CrCuK2F6 (space group Fm-3m); r²SCAN+U; cell volume V: 542.8 Å³; number of formula units Z: 4; volume per atom: 13.57 Å³
tetragonal rutile stannic oxide; rigid-ion Morse (force field); cell volume V: 71.80 Å³; number of atoms in the cell: 6
CuNi (space group C2/m); PBEsol; cell volume V: 86.11 Å³; number of formula units Z: 4
MgRaAsH (space group P3m1); SCAN+rVV10; cell volume V: 94.37 Å³; number of atoms in the cell: 4
MgNbFe2 (space group Fm-3m); LDA; cell volume V: 206.3 Å³; number of formula units Z: 4; volume per atom: 12.89 Å³
ZrCu4Te4 (space group I-42m); PET-OMAD-S (machine-learned potential); cell volume V (Z = 2): 434.3 Å³
URh2Zn20 (space group Fd-3m); r2SCAN; cell volume V: 2791 Å³; number of formula units Z: 8
W3U2Si4 (space group P2_1/c); r2SCAN; cell volume V: 301.5 Å³; number of formula units Z: 2
rocksalt silver(I) bromide (space group Fm-3m); PBEsol; cell volume V (8 atoms): 182.7 Å³
In2Ru3B2 (space group Cmmm); HSE06; cell volume V: 181.7 Å³; number of atoms in the cell: 14
PbGe3Se6 (space group Pm); r²SCAN+rVV10; cell volume V (Z = 1): 243.4 Å³
ScBN2 (space group P-6m2); rev-vdW-DF2; cell volume V (4 atoms): 60.69 Å³
Hg2SSe (space group R3m); PBE; cell volume V (hexagonal axes): 349.1 Å³; number of formula units Z: 3
Nb5Mn (space group P4/mmm); PBEsol; cell volume V: 97.75 Å³; number of formula units Z: 1
GaNiFeTi (space group F-43m); r2SCAN; cell volume V: 200.0 Å³; number of formula units Z: 4; volume per atom: 12.50 Å³
AgAlSe2 (silver aluminium selenide) (space group P-4m2); HSE06; cell volume V: 99.07 Å³; number of formula units Z: 1; volume per atom: 24.77 Å³